DFT results

[PBEsol] SrCaHf₂O₆ (space group No. 225): volume of the conventional unit cell (40 atoms) = 547.3 Å³